Crystal  Symmetry  Case  Theory  Result
PbSbO2Br  I4mm  -  DFT (PBEsol)  min. optical phonon freq. at Γ (imag. as negative) 72.46 cm⁻¹; Tr(κ_L)/3 at 300 K 2.580 W/m-K; phonon thermal conductivity κ_ph in the plane normal to c at 300 K 3.523 W/m-K; c-axis phonon thermal conductivity κ_ph at T = 300 K 0.696 W/m-K; isotopically pure lattice thermal conductivity κ_pure at 300 K, averaged over x, y and z 2.587 W/m-K
ScInLi2Se3S  P1, No. 1  -  DFT (PBEsol)  min. optical phonon freq. at Γ (imag. as negative) 62.01 cm⁻¹; relative permittivity ε_r (electronic contribution, averaged over directions) 5.511; static refractive index n(0) averaged over directions 2.348
zinc metasilicate  Amm2, No. 38  -  MACE-MPA-0+D3(BJ) (machine-learned potential)  min. optical phonon freq. at Γ (imag. as negative) 72.06 cm⁻¹
ZnCuPd2  C2/m, No. 12  -  r2SCAN meta-GGA  min. optical phonon freq. at Γ (imag. as negative) 116.9 cm⁻¹
MgCd2Te3  Cmc21  on the lattice of MgHg2Te3  MACE-MPA-0 (machine-learned potential)  min. optical phonon freq. at Γ (imag. as negative) 30.62 cm⁻¹
ReUB3  P6_3/mmc, No. 194  -  LDA+SOC  min. optical phonon freq. at Γ (imag. as negative) 124.7 cm⁻¹
Ir3Ti5  P4/mmm, No. 123  -  DFT (PBEsol)  min. optical phonon freq. at Γ (imag. as negative) 75.65 cm⁻¹; phonon resistivity ρ_ph perpendicular to c at T = 300 K 38.24 μΩ·cm; phonon-limited resistivity along the c axis at 300 K 118.4 μΩ·cm; e-ph coupling constant 0.639; 300 K electron mean free path 4.891 nm
IrMo  P4/mmm, No. 123  -  r2SCAN meta-GGA  min. optical phonon freq. at Γ (imag. as negative) 135.9 cm⁻¹; phonon resistivity ρ_ph perpendicular to c at T = 300 K 7.340 μΩ·cm; phonon-limited resistivity along the c axis at 300 K 7.443 μΩ·cm; e-ph coupling constant 0.383; 300 K electron mean free path 12.42 nm
NbCaP2  R-3m, No. 166  -  PET-OMAD-S (machine-learned potential)  min. optical phonon freq. at Γ (imag. as negative) 153.4 cm⁻¹
cubic perovskite NbCaO3  -  -  DFT (PBEsol)  min. optical phonon freq. at Γ (imag. as negative) -93.59 cm⁻¹
Na2GeBr4  Cmmm, No. 65  lattice fixed to that of Na2SnBr4  r2SCAN meta-GGA  min. optical phonon freq. at Γ (imag. as negative) -83.61 cm⁻¹; relative permittivity ε_r (electronic contribution, averaged over directions) 3.433; static refractive index n(0) averaged over directions 1.853
Hf3CN2  P-3m1, No. 164  -  PET-OMAD-S (machine-learned potential)  min. optical phonon freq. at Γ (imag. as negative) 103.1 cm⁻¹
AcHgO6I  P312  +2% biaxial strain in the (10-10) plane  DFT (PBEsol)  min. optical phonon freq. at Γ (imag. as negative) 15.37 cm⁻¹; relative permittivity ε_r (electronic contribution, averaged over directions) 4.245; static refractive index n(0) averaged over directions 2.060
RhIr5Si4  C2/m, No. 12  (001) in-plane biaxial strain of +2.4%  DFT (PBEsol)  min. optical phonon freq. at Γ (imag. as negative) 73.22 cm⁻¹
Al3Rh4W  I4/mmm, No. 139  -  DFT (PBEsol)  min. optical phonon freq. at Γ (imag. as negative) 65.94 cm⁻¹
Zn6Te5S  Cm, No. 8  +2% equibiaxial strain in (001), other strain components zero  rVV10  min. optical phonon freq. at Γ (imag. as negative) 28.56 cm⁻¹
Ga5In2P7  R3m, No. 160  -  PET-OMAD-S (machine-learned potential)  min. optical phonon freq. at Γ (imag. as negative) 34.19 cm⁻¹; Tr(κ_L)/3 at 300 K 31.27 W/m-K; phonon thermal conductivity κ_ph in the plane normal to c at 300 K 36.47 W/m-K; c-axis phonon thermal conductivity κ_ph at T = 300 K 20.86 W/m-K; isotopically pure lattice thermal conductivity κ_pure at 300 K, averaged over x, y and z 32.49 W/m-K
Ca2Rh3As  R-3m  +1% biaxial strain in the (0001) plane, other dimensions held  HSE06 hybrid DFT  min. optical phonon freq. at Γ (imag. as negative) 95.10 cm⁻¹
NiSe6Br2  P-1, No. 2  -  rVV10  min. optical phonon freq. at Γ (imag. as negative) 48.65 cm⁻¹
arsenic sulfoiodide  C2/m, No. 12  lattice fixed to that of SbSI  r²SCAN+D3(BJ)  min. optical phonon freq. at Γ (imag. as negative) -105.3 cm⁻¹
RbK2ScCl6  R-3  +0.5% uniaxial strain along [11-20]  r2SCAN meta-GGA  min. optical phonon freq. at Γ (imag. as negative) 58.88 cm⁻¹; relative permittivity ε_r (electronic contribution, averaged over directions) 2.443; static refractive index n(0) averaged over directions 1.563
Cu2Ba3O5  Immm, No. 71  -  CHGNet 0.3.0 (machine-learned potential)  min. optical phonon freq. at Γ (imag. as negative) 39.94 cm⁻¹
Au2CaSe2  P-3m1, No. 164  lattice fixed to that of CaAg2Se2  r2SCAN meta-GGA  min. optical phonon freq. at Γ (imag. as negative) -79.46 cm⁻¹
antiperovskite La3InN  Pm-3m  +1.5% biaxial strain in the (001) plane  PET-OMat-S (machine-learned potential)  min. optical phonon freq. at Γ (imag. as negative) 75.49 cm⁻¹
SnGe12Si3  P3m1, No. 156  (0001) in-plane biaxial strain of +3%  DFT (PBEsol)  min. optical phonon freq. at Γ (imag. as negative) 31.32 cm⁻¹
potassium azide  R-3m, No. 166  -  MACE-MPA-0 (machine-learned potential)  min. optical phonon freq. at Γ (imag. as negative) 138.5 cm⁻¹
NaYRuH6  F-43m  -  HSE06 hybrid DFT  min. optical phonon freq. at Γ (imag. as negative) 168.8 cm⁻¹
Ga2In2PAs3  R3m, No. 160  (10-10) in-plane biaxial strain of +3%  PET-OMAD-S (machine-learned potential)  min. optical phonon freq. at Γ (imag. as negative) 37.00 cm⁻¹
AuKRbAs  P2_1/m, No. 11  -2.25% equibiaxial strain in (010), other strain components zero  DFT (PBEsol)  min. optical phonon freq. at Γ (imag. as negative) 44.47 cm⁻¹
NbLa2KO6  C2/m, No. 12  (010) in-plane biaxial strain of +1.5%  DFT (PBEsol)  min. optical phonon freq. at Γ (imag. as negative) 88.75 cm⁻¹
HgZnS2  P3m1, No. 156  -  DFT (PBEsol)  min. optical phonon freq. at Γ (imag. as negative) 21.36 cm⁻¹
Cu3AsS4  P-43m, No. 215  +2% [110] uniaxial strain, lateral dimensions fixed  r2SCAN meta-GGA  min. optical phonon freq. at Γ (imag. as negative) 78.06 cm⁻¹